Simulation summary

Task: estimate the r2SCAN result for trigonal Hf1 Sc2 Zn3 [P3̄m1].
Answer: calculated energy gap including spin-orbit interaction 0.00 eV

Task: estimate the r2SCAN result for the 3d core orbital of rhodium in cubic Rh1 Zn1 [Pm3̄m] (reference: rhodium, in space group 225).
Answer: core-level binding energy referenced to the Fermi level 306.15 eV, core-level binding energy shift -1.05 eV, initial-state contribution to the core-level shift -1.27 eV and BE shift due to core-hole screening 0.22 eV